Simulation summary

Ag2MgSiS4 (space group Pc), neutral S vacancy by HSE06+D3 -> vacancy-induced change in total magnetic moment 0.00 μB
FeNiAl2 (space group P4/mmm), neutral Fe vacancy by r²SCAN -> vacancy-induced change in total magnetic moment 1.41 μB
AgCdInSe₃ (space group Cm), neutral Ag vacancy defect (VAg) by r2SCAN+rVV10 -> vacancy-induced change in total magnetic moment 0.00 μB